Simulation summary

MgGeF4 [Amm2] by GGA-PBEsol (remark: without LO-TO splitting) → highest-frequency Γ mode without LO–TO splitting 418 cm-1
VRuCo₂ [P4/mmm] by BEEF-vdW (remark: without LO-TO splitting) → highest-frequency Γ mode without LO–TO splitting 238 cm-1